Computed values

PBEsol+DMFT gives MoRu12 (No. 204) (at the lattice parameters of MoAl12) a largest long-lived d-shell local moment in the paramagnetic state of 0.216 Bohr magnetons, a largest instantaneous d-shell magnetic moment of 1.820 Bohr magnetons and a m*/m_band of 1.283.

PBEsol+DMFT gives CoAg2Cu (No. 123) a largest long-lived d-shell local moment in the paramagnetic state of 1.784 Bohr magnetons and a largest instantaneous d-shell magnetic moment of 1.916 Bohr magnetons.

PBEsol+DMFT gives Nb4O5 (No. 137) ((100)-plane biaxial strain: -1.2%) a largest long-lived d-shell local moment in the paramagnetic state of 0.086 Bohr magnetons, a largest instantaneous d-shell magnetic moment of 1.578 Bohr magnetons and a m*/m_band of 1.128.

PBEsol+DMFT predicts that Hf on the Zr site in ZrMnP (No. 62) (25% Hf substitution) has a largest long-lived d-shell local moment in the paramagnetic state of 1.666 Bohr magnetons and a largest instantaneous d-shell magnetic moment of 2.445 Bohr magnetons.

PBEsol+DMFT predicts that YCoZn4 (No. 216) has a largest long-lived d-shell local moment in the paramagnetic state of 0.063 Bohr magnetons and a largest instantaneous d-shell magnetic moment of 1.422 Bohr magnetons.

PBEsol+DMFT predicts that a (001)-oriented surface of FeCu8 (No. 139) (d_slab = 3.5 Å) (remark: not the ground state) has a largest long-lived d-shell local moment in the paramagnetic state of 2.821 Bohr magnetons and a largest instantaneous d-shell magnetic moment of 2.886 Bohr magnetons.

PBEsol+DMFT gives L10 MnGa (+3% axial strain in the [110] direction) (remark: not the ground state) a largest long-lived d-shell local moment in the paramagnetic state of 2.400 Bohr magnetons and a largest instantaneous d-shell magnetic moment of 2.866 Bohr magnetons.

PBEsol+DMFT predicts that S on the P site in CaNi4AsP2 (No. 123) (1 out of 8) has a largest long-lived d-shell local moment in the paramagnetic state of 0.087 Bohr magnetons and a largest instantaneous d-shell magnetic moment of 0.981 Bohr magnetons.

PBEsol+DMFT gives Cu2HgTiS4 (I-42m) a largest long-lived d-shell local moment in the paramagnetic state of 0.046 Bohr magnetons and a largest instantaneous d-shell magnetic moment of 1.483 Bohr magnetons.

PBEsol+DMFT gives a (010)-oriented surface of CrAs2 (No. 36) (d_slab = 5.7 Å) a largest long-lived d-shell local moment in the paramagnetic state of 2.911 Bohr magnetons and a largest instantaneous d-shell magnetic moment of 3.308 Bohr magnetons.

PBEsol+DMFT gives Fe3Co5Pd2 (No. 156) a largest long-lived d-shell local moment in the paramagnetic state of 2.383 Bohr magnetons and a largest instantaneous d-shell magnetic moment of 2.684 Bohr magnetons.

PBEsol+DMFT gives Mn3ZnS2Te2 (No. 6) (+3.6% shear, axes [001] and [010]) a largest long-lived d-shell local moment in the paramagnetic state of 4.826 Bohr magnetons and a largest instantaneous d-shell magnetic moment of 4.843 Bohr magnetons.

PBEsol+DMFT gives LaNi5 (No. 191) (at the lattice parameters of PuNi5) a largest long-lived d-shell local moment in the paramagnetic state of 0.173 Bohr magnetons, a largest instantaneous d-shell magnetic moment of 1.029 Bohr magnetons and a m*/m_band of 1.736.

PBEsol+DMFT gives Zr4Fe2As3 (No. 38) a largest long-lived d-shell local moment in the paramagnetic state of 1.525 Bohr magnetons, a largest instantaneous d-shell magnetic moment of 2.171 Bohr magnetons and a m*/m_band of 3.720.

PBEsol+DMFT predicts that HfTiZnGa (No. 119) has a largest long-lived d-shell local moment in the paramagnetic state of 0.338 Bohr magnetons, a largest instantaneous d-shell magnetic moment of 1.675 Bohr magnetons and a m*/m_band of 1.216.

PBEsol+DMFT predicts that TiAlBr5Cl (No. 1) has a largest long-lived d-shell local moment in the paramagnetic state of 1.012 Bohr magnetons and a largest instantaneous d-shell magnetic moment of 1.445 Bohr magnetons.

PBEsol+DMFT gives a neutral Co-on-Zn antisite in ScCo4Zn (F-43m) (24-atom cell) a largest long-lived d-shell local moment in the paramagnetic state of 1.594 Bohr magnetons and a largest instantaneous d-shell magnetic moment of 1.850 Bohr magnetons.

PBEsol+DMFT predicts that Mg3HfTi2Ni6 (Cmmm) has a largest long-lived d-shell local moment in the paramagnetic state of 0.106 Bohr magnetons, a largest instantaneous d-shell magnetic moment of 1.625 Bohr magnetons and a m*/m_band of 1.234.

PBEsol+DMFT gives WV2 (I41/amd) a largest long-lived d-shell local moment in the paramagnetic state of 0.101 Bohr magnetons, a largest instantaneous d-shell magnetic moment of 1.837 Bohr magnetons and a m*/m_band of 1.157.

PBEsol+DMFT predicts that ZrV2C2 (No. 166) has a largest long-lived d-shell local moment in the paramagnetic state of 0.122 Bohr magnetons, a largest instantaneous d-shell magnetic moment of 1.752 Bohr magnetons and a m*/m_band of 1.187.

PBEsol+DMFT predicts that RuGe (No. 221) has a largest long-lived d-shell local moment in the paramagnetic state of 0.000 Bohr magnetons, a largest instantaneous d-shell magnetic moment of 1.444 Bohr magnetons and a m*/m_band of 1.089.

PBEsol+DMFT gives Mo2Co3Cu (No. 166) a largest long-lived d-shell local moment in the paramagnetic state of 0.428 Bohr magnetons, a largest instantaneous d-shell magnetic moment of 1.802 Bohr magnetons and a m*/m_band of 1.548.

PBEsol+DMFT gives Mn on the Cu site in delafossite CuGaO2 (25% Mn substitution) a largest long-lived d-shell local moment in the paramagnetic state of 4.390 Bohr magnetons and a largest instantaneous d-shell magnetic moment of 4.457 Bohr magnetons.

PBEsol+DMFT gives a (0001)-oriented film of RhPd (approximately 9 Å in thickness, {0001}-oriented with respect to the parent hexagonal axes) a largest long-lived d-shell local moment in the paramagnetic state of 0.223 Bohr magnetons, a largest instantaneous d-shell magnetic moment of 1.333 Bohr magnetons and a m*/m_band of 1.260.